Calculated properties

| Compound | Symmetry | Case | Functional | Remark | Result | expt. |
|---|---|---|---|---|---|---|
| orthorhombic BaSrMgP2 | Cmc21, No. 36 | - | r2SCAN+rVV10 | - | CV at 50 K 35.5 J/(mol K); CV at 100 K 76.0 J/(mol K); CV at 200 K 107.5 J/(mol K); CV at 298 K 116.5 J/(mol K); CV at 600 K 122.5 J/(mol K); CV at 1000 K 124.0 J/(mol K) | - |
| Nb4Re | I4/m | - | PBEsol+DMFT | - | electronic specific heat coefficient Cel/T 9.940 mJ/(mol K²) | - |
| rhombohedral TaNb2VTe8 | R3m, No. 160 | - | r2SCAN+rVV10 | - | convex hull distance ΔE_hull 45 meV per atom; atomisation energy per atom 4.38 eV per atom; Fermi-level density of states 0.39 per eV per atom; Sommerfeld constant without mass enhancement 10.9 mJ/(mol K²); mass per unit volume 7.33 g/cm3; formation energy per atom including spin-orbit coupling -0.470 eV per atom | - |
| tetragonal Ti2WP2 | P4/mbm, No. 127 | - | r2SCAN | - | convex hull distance ΔE_hull 129 meV per atom; atomisation energy per atom 5.74 eV per atom; Fermi-level density of states 0.50 per eV per atom; Sommerfeld constant without mass enhancement 5.85 mJ/(mol K²); mass per unit volume 8.06 g/cm3; formation energy per atom including spin-orbit coupling -0.912 eV per atom | - |
| rhombohedral Fe | R-3m, No. 166 | (0001) facet, 3.9-Å-thick slab | PBEsol+DMFT | - | electronic specific heat coefficient Cel/T 7.904 mJ/(mol K²) | - |
| Cu6Sn5 with Co on 6 of 12 Cu sites and Bi on 4 of 10 Sn sites | - | - | r2SCAN | it fails the test of stability | relative volume of formation -11.3 %; formation enthalpy 0.0788 eV/atom; energy above the convex hull of competing phases 0.10 eV/atom | - |
| tetragonal Mg4AuBi | P4/mmm, No. 123 | - | r2SCAN | - | convex hull distance ΔE_hull 19 meV per atom; atomisation energy per atom 2.48 eV per atom; Fermi-level density of states 0.32 per eV per atom; Sommerfeld constant without mass enhancement 4.50 mJ/(mol K²); mass per unit volume 5.69 g/cm3; formation energy per atom including spin-orbit coupling -0.389 eV per atom | - |
| tetragonal GaB4P4Sb | I-4, No. 82 | - | PBEsol | - | lowest zone-center optical phonon frequency (negative if imaginary) 164.9 cm-1; relative permittivity εr (electronic contribution, averaged over directions) 11.17; direction-averaged CLTE at 300 K 3.712 ppm/K; mode-averaged Grüneisen parameter at T = 300 K 0.736; molar heat capacity at constant pressure and 300 K 173.2 J/(mol K); S at 298.15 K 152.6 J/(mol K) | - |
| orthorhombic Cs2PdSb2 | Cmcm, No. 63 | - | r2SCAN+rVV10 | - | S_vib at 50 K 71.5 J/(mol K); S_vib at 100 K 137.5 J/(mol K); S_vib at 200 K 217.0 J/(mol K); S_vib at 298 K 265.5 J/(mol K); S_vib at 600 K 352.0 J/(mol K); S_vib at 1000 K 415.5 J/(mol K) | - |
| hexagonal Nb4AuC2S | P-6m2, No. 187 | - | r2SCAN | - | convex hull distance ΔE_hull 0.0 meV per atom; atomisation energy per atom 6.64 eV per atom; Fermi-level density of states 0.37 per eV per atom; Sommerfeld constant without mass enhancement 6.96 mJ/(mol K²); mass per unit volume 9.02 g/cm3; formation energy per atom including spin-orbit coupling -0.724 eV per atom | - |
| Ti8Fe6IrRh | I4/mmm | - | PBEsol+DMFT | - | electronic specific heat coefficient Cel/T 40.93 mJ/(mol K²) | - |
| tetragonal ordered CoGa0.5Al0.5 | P4/mmm, No. 123 | - | PBEsol | - | lowest zone-center optical phonon frequency (negative if imaginary) 195.2 cm-1; direction-averaged CLTE at 300 K 10.23 ppm/K; mode-averaged Grüneisen parameter at T = 300 K 1.840; molar heat capacity at constant pressure and 300 K 45.98 J/(mol K); S at 298.15 K 49.74 J/(mol K) | - |
| Ag2SnTe3 | Cmc21 | - | r2SCAN+rVV10 | - | S_vib at 50 K 72.0 J/(mol K); S_vib at 100 K 144.0 J/(mol K); S_vib at 200 K 237.0 J/(mol K); S_vib at 298 K 294.6 J/(mol K); S_vib at 600 K 397.8 J/(mol K); S_vib at 1000 K 474.0 J/(mol K) | - |
| tetragonal MgNi2O4 | I41/amd, No. 141 | - | r2SCAN+U | - | CV at 50 K 7.7 J/(mol K); CV at 100 K 36.4 J/(mol K); CV at 200 K 93.8 J/(mol K); CV at 298 K 126.7 J/(mol K); CV at 600 K 160.3 J/(mol K); CV at 1000 K 169.4 J/(mol K) | - |
| monoclinic CoInTaSe3 | P21/m, No. 11 | - | r2SCAN | - | convex hull distance ΔE_hull 113 meV per atom; atomisation energy per atom 4.36 eV per atom; Fermi-level density of states 0.18 per eV per atom; Sommerfeld constant without mass enhancement 2.58 mJ/(mol K²); mass per unit volume 7.22 g/cm3; formation energy per atom including spin-orbit coupling -0.579 eV per atom | - |
| rhombohedral Mg16AgAl12 | R3m, No. 160 | - | r2SCAN | - | convex hull distance ΔE_hull 18 meV per atom; atomisation energy per atom 2.54 eV per atom; Fermi-level density of states 0.30 per eV per atom; Sommerfeld constant without mass enhancement 20.9 mJ/(mol K²); mass per unit volume 2.40 g/cm3 | - |
| orthorhombic BaLaSbO5 | Pnma, No. 62 | - | PET-MAD, harmonic, at constant volume, on a structure that the potential relaxed and DFT didn't | - | harmonic heat capacity at 298 K by a learned potential 163.2 J/(mol K) | - |
| rhombohedral BaTiO3 | - | - | r2SCAN | - | lowest zone-center optical phonon frequency (negative if imaginary) 171.0 cm-1; CTE perpendicular to c at 300 K 7.729 ppm/K; molar heat capacity at constant pressure and 300 K 101.20 J/(mol K); S at 298.15 K 104.90 J/(mol K) | BaTiO3 (P4mm): linear thermal expansion coefficient = 15.7 10⁻⁶/K (single crystal, in the basal plane, 277 to 293 K), heat capacity = 102.5 J/(mol K) (298 K), standard entropy = 107.9 J/(mol K) (298 K) |
| triclinic Sc13Ga2 | P-1, No. 2 | - | r2SCAN | - | convex hull distance ΔE_hull 104 meV per atom; atomisation energy per atom 3.98 eV per atom; Fermi-level density of states 0.98 per eV per atom; Sommerfeld constant without mass enhancement 34.8 mJ/(mol K²); mass per unit volume 3.43 g/cm3 | - |
| MgGa2 | Pbam | - | r2SCAN | - | convex hull distance ΔE_hull 7 meV per atom; atomisation energy per atom 2.61 eV per atom; Fermi-level density of states 0.26 per eV per atom; Sommerfeld constant without mass enhancement 1.83 mJ/(mol K²); mass per unit volume 4.91 g/cm3 | - |
| Rh4Co2Al3Pt3 | Cmmm | 1 + 1 superlattice | PBEsol+DMFT | - | electronic specific heat coefficient Cel/T 84.25 mJ/(mol K²) | - |
| rhombohedral BaAl2O(BO3)2 | R32, No. 155 | - | r2SCAN | - | CV at 50 K 42 J/(mol K); CV at 100 K 85 J/(mol K); CV at 200 K 146 J/(mol K); CV at 298 K 187 J/(mol K); CV at 600 K 251 J/(mol K); CV at 1000 K 278 J/(mol K) | - |
| hexagonal TiCo6Si6 | P6/mmm, No. 191 | - | PBEsol+DMFT | - | electronic specific heat coefficient Cel/T 31.49 mJ/(mol K²) | - |
| TaGe | P213 | - | r2SCAN | - | S_vib at 50 K 5.6 J/(mol K); S_vib at 100 K 21.6 J/(mol K); S_vib at 200 K 48.6 J/(mol K); S_vib at 298 K 67.0 J/(mol K); S_vib at 600 K 100.8 J/(mol K); S_vib at 1000 K 126.0 J/(mol K) | - |